{"compound": "hexagonal MoS₂(0001) on a Ca₂AsI(0001) substrate", "method": "r2SCAN+rVV10 with HSE06 band edges", "valence offset (film less substrate) [eV]": -0.549, "conduction offset (film less substrate) [eV]": -1.21}
{"compound": "RuTe₂(110) on an AlP(110) substrate", "method": "r2SCAN+rVV10 with HSE06 band edges", "valence offset (film less substrate) [eV]": 0.13, "conduction offset (film less substrate) [eV]": -1.43}